DFT results

formula & symmetry & case & method & remark & result \\
\hline
Zn3SeTe2 & Pmm2 & - & Stillinger-Weber (force field) & - & isotropic shear modulus μ (Hill approximation) 27.85 GPa; E_Hill 73.55 GPa; ν_H 0.321; aggregate compressional wave velocity V_P 4.361 km s⁻¹; shear sound speed (polycrystalline) 2.241 km s⁻¹; elastic-constant Debye temperature T_D 250.8 K \\
tetragonal Co2PtFe4 & #107 & - & EAM (force field) & doubtful: it relaxed to a cell whose proportions differ from the given one's by over 8% & isotropic shear modulus μ (Hill approximation) 77.57 GPa; E_Hill 206.4 GPa; ν_H 0.331; aggregate compressional wave velocity V_P 5.284 km s⁻¹; shear sound speed (polycrystalline) 2.659 km s⁻¹; elastic-constant Debye temperature T_D 392.2 K \\
BaSrAl4O8 & P1 & - & SevenNet-0+D3(BJ) (machine-learned potential) & - & isotropic shear modulus μ (Hill approximation) 40.13 GPa; E_Hill 102.6 GPa; highest phonon frequency at q = 0 for the cell used in the calculation 905.5 1/cm; ν_H 0.278; aggregate compressional wave velocity V_P 5.879 km s⁻¹; shear sound speed (polycrystalline) 3.259 km s⁻¹ \\
tetragonal Mg4PdAl & #97 & - & PET-OMAD-S (machine-learned potential) & - & isotropic shear modulus μ (Hill approximation) 21.07 GPa; E_Hill 56.43 GPa; elastic stiffness coefficient c11 69.66 GPa; elastic stiffness coefficient c12 57.89 GPa; elastic stiffness coefficient c13 39.83 GPa; elastic stiffness coefficient c33 114.0 GPa \\
orthorhombic Au2GaAlO4 & #51 & - & PET-OMAD-S (machine-learned potential) & - & isotropic shear modulus μ (Hill approximation) 69.05 GPa; E_Hill 183.0 GPa; ν_H 0.325; aggregate compressional wave velocity V_P 5.161 km s⁻¹; shear sound speed (polycrystalline) 2.627 km s⁻¹; elastic-constant Debye temperature T_D 388.2 K \\
tetragonal TiNb4 & #87 & - & MACE-MPA-0 (machine-learned potential) & - & isotropic shear modulus μ (Hill approximation) 19.26 GPa; E_Hill 55.28 GPa; elastic stiffness coefficient c11 185.4 GPa; elastic stiffness coefficient c12 139.1 GPa; elastic stiffness coefficient c13 108.0 GPa; elastic stiffness coefficient c33 194.7 GPa \\
PbCd3Se2Te2 & Cm & - & DFT (r2SCAN) & - & isotropic shear modulus μ (Hill approximation) 24.77 GPa; E_Hill 64.70 GPa; ν_H 0.306; aggregate compressional wave velocity V_P 3.469 km s⁻¹; shear sound speed (polycrystalline) 1.834 km s⁻¹; elastic-constant Debye temperature T_D 203.5 K \\
cubic Ba2PtNiO6 & #225 & - & MACE-MPA-0 (machine-learned potential) & - & isotropic shear modulus μ (Hill approximation) 56.65 GPa; E_Hill 145.8 GPa; ν_H 0.286; aggregate compressional wave velocity V_P 5.004 km s⁻¹; shear sound speed (polycrystalline) 2.738 km s⁻¹; elastic-constant Debye temperature T_D 379.7 K \\
orthorhombic MgLaZn2In & #22 & F222 order & MACE-MPA-0 (machine-learned potential) & - & isotropic shear modulus μ (Hill approximation) 33.12 GPa; E_Hill 83.42 GPa; highest phonon frequency at q = 0 for the cell used in the calculation 236.6 1/cm; E − E(I-4m2 ordering) 9.158 meV per atom; ν_H 0.260; aggregate compressional wave velocity V_P 4.150 km s⁻¹ \\
YScInN3 & Imm2 & - & DFT (PBEsol) & - & isotropic shear modulus μ (Hill approximation) 105.7 GPa; E_Hill 265.6 GPa; ν_H 0.257; aggregate compressional wave velocity V_P 7.144 km s⁻¹; shear sound speed (polycrystalline) 4.088 km s⁻¹ \\
monoclinic Ba3SrAsSbBr2 & #6 & - & PET-MAD-S 1.6 (machine-learned potential) & - & isotropic shear modulus μ (Hill approximation) 15.43 GPa; E_Hill 38.23 GPa; highest phonon frequency at q = 0 for the cell used in the calculation 144.4 1/cm; energy relative to the composition-weighted average of Sr4AsSbBr2 and Ba4AsSbBr2 in their P2/m forms 6.196 meV per atom; ν_H 0.239; aggregate compressional wave velocity V_P 3.157 km s⁻¹ \\
monoclinic Sc6ZrTiO2 & #8 & on the lattice of Sc6HfZrO2 & MACE-MPA-0 (machine-learned potential) & - & isotropic shear modulus μ (Hill approximation) 46.23 GPa; E_Hill 117.1 GPa; ν_H 0.266; aggregate compressional wave velocity V_P 6.149 km s⁻¹; shear sound speed (polycrystalline) 3.471 km s⁻¹; elastic-constant Debye temperature T_D 430.2 K \\
trigonal Ni3AgCu2 & #156 & - & EAM (force field) & - & isotropic shear modulus μ (Hill approximation) 39.83 GPa; E_Hill 107.8 GPa; elastic stiffness coefficient c11 185.0 GPa; elastic stiffness coefficient c12 92.60 GPa; elastic stiffness coefficient c13 80.10 GPa; elastic stiffness coefficient c33 234.8 GPa \\
orthorhombic HgCd4Se4Te & #44 & - & DFT (LDA) & - & isotropic shear modulus μ (Hill approximation) 15.57 GPa; E_Hill 42.60 GPa; ν_H 0.368; aggregate compressional wave velocity V_P 3.436 km s⁻¹; shear sound speed (polycrystalline) 1.572 km s⁻¹; elastic-constant Debye temperature T_D 172.0 K \\
tetragonal TiTa2Sb & #131 & - & SevenNet-0 (machine-learned potential) & - & isotropic shear modulus μ (Hill approximation) 65.76 GPa; E_Hill 176.7 GPa; elastic stiffness coefficient c11 303.4 GPa; elastic stiffness coefficient c12 119.0 GPa; elastic stiffness coefficient c13 146.7 GPa; elastic stiffness coefficient c33 263.4 GPa \\
ZrAgSi2 & P4/nmm & - & PET-OMat-S (machine-learned potential) & - & isotropic shear modulus μ (Hill approximation) 65.58 GPa; E_Hill 165.7 GPa; elastic stiffness coefficient c11 198.7 GPa; elastic stiffness coefficient c12 121.7 GPa; elastic stiffness coefficient c13 70.40 GPa; elastic stiffness coefficient c33 153.9 GPa \\